First-principles data

At the r²SCAN level, CrB-type TaB (for T = 600 K) shows a median free path (heat carriers) of 91 nm, a median speed (heat carriers) of 2.4 km/s and a median lifetime (heat carriers) of 35 ps.